Computed values

[PET-OMat-S (machine-learned potential)] zinc-blende GaP (space group F-43m): volume of the conventional unit cell (Z = 4) = 167.0 Å³
[DFT (PBEsol)] Nb₂IrCu (space group P4/mmm, no. 123): unit cell volume = 60.61 Å³, number of atoms in the cell = 4
[r2SCAN meta-GGA] Fe₃Co₂Si₃ (space group P6₃/mcm, no. 193): conventional cell volume (16 atoms) = 177.8 Å³, volume per atom = 11.11 Å³
[SevenNet-l3i5 (machine-learned potential)] GaInAl2O6 (space group P-3m1): unit cell volume = 105.7 Å³, number of formula units Z = 1, volume per atom = 10.57 Å³